Simulation summary

Ge10 Te3 (No. 204) by HSE06 hybrid DFT → theoretical band gap 0.67 eV
Lu2 O6 W1 (No. 13), Zr_Lu defect, Wyckoff site 4g, x = 0.3, y = 0.32, z = 0.92 by r2SCAN with HSE06 band edges (remark: further charges may be stable) → number of unpaired electrons in the +1 charge state 0.00, number of unpaired electrons in the 0 charge state 1
Pt1 Rh1 Te4 (100) surface (No. 10), terminated by 2 Te, with PtRh beneath by r2SCAN+rVV10 → surface formation energy 0.36 J/m2
Ge1 Pt2 Sn1 Sr1 (No. 129) by r2SCAN meta-GGA → ε1 at 633 nm -8.6, ε″(633 nm) 16
Ba1 Br1 Cl1 (No. 166) by TASK → theoretical min. direct gap 7.357 eV
PdTe2/CdZnTe2(110) metal-semiconductor junction by r2SCAN meta-GGA → specific interfacial energy 0.49 J/m2
monoclinic AlNbO4 by r2SCAN meta-GGA → static dielectric constant ε0 12.4; vs observed: static permittivity 12 (ceramic, at microwave frequency)
C6H6N2O8U (No. 7) by r2SCAN+rVV10 → C46 1.2 GPa
O9 Sc4 Sr3 (No. 146) by r2SCAN meta-GGA → static dielectric constant ε0 31.8
Bi1 La1 O2 S1 (No. 156) by r2SCAN meta-GGA → electron–LO-phonon coupling constant αe 1.70, Eb (electron polaron) 81 meV, polaronic electron mass 0.86 m_e, average LO phonon energy 47 meV
Ag4 Au3 Ga1 (No. 71) by r2SCAN meta-GGA → mean Bader charge on silver atoms 0.11 e, mean Bader charge on gold atoms -0.32 e, mean Bader charge on gallium atoms 0.51 e
Cm4Zr3TiO14 (No. 166) by r2SCAN meta-GGA → magnitude of CQ(Ti) 25.0 MHz, maximum titanium nuclear quadrupole resonance (NQR) frequency 5.36 MHz
MgZnSeS (P3m1) by r2SCAN meta-GGA (remark: signs depend on the cell's orientation) → second-order non-linear optical coefficient d22 -7.21 pm/V, second-order non-linear optical coefficient d33 -4.86 pm/V, second-order non-linear optical coefficient d31 2.68 pm/V
Co5Ge (P-3m1), (10-14) surface by r2SCAN meta-GGA → surface formation energy 2.15 J/m2
C9H14Cl6N2O4 (No. 4) by HSE06 hybrid DFT → theoretical band gap 5.65 eV
Ag6 In5 Mg1 (No. 12) by r2SCAN meta-GGA → ε1 at 633 nm -24, ε″(633 nm) 15